formula & method & work of separation [J/m²] & shortest distance across [Å] & interface dipole [eV] \\
\hline
rhombohedral strontium cyanamide (11$\bar{2}$0)/tetragonal copper zinc germanium selenide (101) & r²SCAN+rVV10 & 1.23 & 1.91 & -2.49 \\